Ba4Cr2US9 [P321], (11-20) surface, ending in 2 Ba over 2 Ba and 2 S, from the bulk band edges by r2SCAN+rVV10 → surface ionization energy 3.21 eV
orthorhombic AgCoF4 (010) surface [Cmmm], 10.9 Å thick film by r2SCAN+rVV10 (remark: not the ground state) → surface ionization energy 7.36 eV